With r²SCAN, we obtain for trigonal N₂NaSc₆ in P3̄m1, no. 164 (remark: the magnetic order is undecided) a largest atomic moment of 0.48 μB, a magnetisation of 0.10 T, a size of the spin polarisation at Fermi level of 19 % and a lead of parallel spins over the best other order of -4 meV per magnetic atom.